Simulation summary

compound & space group & method & hyperbolic bandwidth [eV] & average interband contribution to Im(ε) in the 800–2500 nm range \\
\hline
SrNi2Al9 & P6/mmm & r²SCAN & 0.00 & 31 \\
YPdPb & P$\bar{6}$2m & r²SCAN & 0.07 & 30 \\
CaY$_{3}$Rh$_{8}$ & R3m & r²SCAN & 0.00 & 57 \\
Y6Ni2Ga & Immm & r²SCAN & 0.00 & 37 \\
Ca$_{2}$La$_{2}$Pt$_{3}$ & R$\bar{3}$m & r²SCAN & 0.00 & 26 \\
Sr$_{2}$Ir$_{4}$SnAs$_{3}$ & P$\bar{4}$m2 & r²SCAN & 0.00 & 34 \\
Sc$_{3}$Ag$_{2}$Ga$_{4}$ & C2/m & r²SCAN & 0.00 & 32 \\
TaCuAl & Amm2 & r²SCAN & 0.00 & 48 \\